We ran r²SCAN+U on Sr₄LaMn₅O₁₅ (space group P-1) and found that its first-neighbor distance r(Mn–O) is 1.88 Å, its first-neighbor distance r(La–O) is 2.64 Å and its first-neighbor distance r(Sr–O) is 2.67 Å. We ran DFT-r2SCAN on a Re_{Nb} center in monoclinic wolframite ScNbO₄ (dopant: Re, 25%) and found that its total spin moment per cell is 2 μ_B and its maximum local spin moment is 1.023 μ_B. We ran SevenNet-0 (machine-learned potential) on HfAlC2 (space group P4/mmm) and found that its E_f is -0.1 eV/atom. We ran DFT-HSE06 on CaScHfN3 (space group P3112) and found that its calculated bandgap is 1.4 eV.